Calculated properties

[r2SCAN] rock salt HgTe [#225]: magnetic moment = 0.00 μB per formula unit
[HSE06] RbZn₃RhSe₅ (rubidium zinc rhodium selenide) [#160]: net magnetic moment = 0.00 μB per formula unit
[PBEsol] L12 TmAl₃ (remark: other calculations of this phase find no net moment): magnetic moment = 1.25 μB/formula unit
[r2SCAN] K₃Sc₂GaO₆ (potassium scandium gallium oxide) [#12]: net magnetic moment per f.u. = 0.00 μ_B
[r2SCAN] hexagonal NbB₂: magnetic moment per formula unit = 0.00 μB
[r2SCAN] Zr₄C₃N [#166]: magnetic moment = 0.00 μB per formula unit
[HSE06] La₁₂BiNb₃O₂₈ (lanthanum bismuth niobium oxide) [#1]: total magnetic moment = 0.00 μB per formula unit
[r2SCAN+U] Sr4Fe3MoO12 [P4/mmm]: magnetic moment = 4.0 μB per formula unit
[r2SCAN] CuVF₆ (copper vanadium fluoride) [#2]: total magnetic moment per formula unit = 0.00 μB
[LDA] NaCrSe2 [R3m] (remark: another spin order may be lower): net magnetic moment per f.u. = 3.0 μ_B
[v2-sregTM] WV₃S₄Te₄ [#187] (remark: another spin order may be lower): total magnetic moment = 2.96 μB per formula unit
[r2SCAN+U] HgV₄O₁₀ (mercury vanadium oxide) [#12]: total spin moment = 1.00 μB per formula unit
[HSE06] NiSnF₄ (nickel tin fluoride) [#2]: magnetic moment = 0.00 μB per formula unit
[r2SCAN+rVV10] BaGa4C5 [Cmcm]: total magnetic moment = 0.00 μB per formula unit
[PBEsol] intermetallic IrCo₂Ni [#25] (remark: another spin order may be lower): total magnetic moment = 4.56 μB per formula unit
[r2SCAN] hexagonal perovskite Ba₅Ta₄O₁₅: total magnetic moment = 0.00 μB per formula unit